Computed values

According to BEEF-vdW, MgYAg (P-62m) has a unit cell volume of 216.2 Å³ and a number of formula units Z of 3.
According to r²SCAN+rVV10, Li2SiTeO6 (R3) has a unit cell volume (hexagonal axes) of 290.7 Å³ and a number of atoms in the cell of 30.